First-principles data

- Cs2SnWN4 in Imm2: r2SCAN+rVV10 cell volume V (Z = 2) 410.4 Å³, volume per atom 25.65 Å³
- YNiGa3 in Cmmm: PET-OMat-S (machine-learned potential) cell volume V (Z = 4) 368.0 Å³, volume per atom 18.40 Å³
- Ga2AlB2P5 in R3m: r²SCAN cell volume V (hexagonal axes, 30 atoms) 503.9 Å³
- AlBNP in Pmm2: MS-B86bl cell volume V 45.05 Å³, number of formula units Z 1, volume per atom 11.26 Å³
- BaAg2Se2 in P-3m1: HSE cell volume V 134.4 Å³, number of atoms in the cell 5
- CaZnPI in R-3m: r2SCAN+rVV10 cell volume V (hexagonal axes) 617.3 Å³, number of atoms in the cell 24
- Li3TaNb2O9 in Cm: DFT-LDA cell volume V (Z = 2) 359.8 Å³, volume per atom 11.99 Å³
- β-cristobalite-type GeO2 in I-42d: rVV10 cell volume V 192.5 Å³, number of atoms in the cell 12
- LiGaTeS in Pna21: r2SCAN+rVV10 cell volume V (Z = 4) 386.9 Å³
- In6Ga2TeSe7 in Cm: rVV10 cell volume V 968.1 Å³, number of formula units Z 2
- Sr2P2Se6 in P2_1/c: r²SCAN cell volume V (Z = 2) 547.8 Å³, volume per atom 27.39 Å³
- MgHgS2 in Pmc2_1: HSE cell volume V 194.2 Å³, number of formula units Z 2